Calculated properties

crystal, space group, theory, result
YPt8Ag3, R3m, r2SCAN, absorption of a small sphere in water (400 to 700 nm) 19 μm²/μm³; absorption of a small sphere in water (700 to 1350 nm) 3.9 μm²/μm³
orthorhombic Ca2Si3, Cmcm, r2SCAN, states at the Fermi level per eV per atom of its element (Ca 3d) 0.42; states at the Fermi level per eV per atom of its element (Si 3p) 0.25
monoclinic TlIn2CrCl6, P21/c, r²SCAN+U+rVV10, formation energy -1.18 eV/atom
tetragonal Ca4RhAu, P4/mmm, r2SCAN, plasma frequency 2.69 eV; rms Fermi velocity 5.02 ×10⁵ m/s; resistivity times mean free path 34.5 ×10⁻¹⁶ Ω m²; lowest plasma frequency 2.58 eV; highest plasma frequency 2.75 eV; resistivity times mean free path along best axis 33.0 ×10⁻¹⁶ Ω m²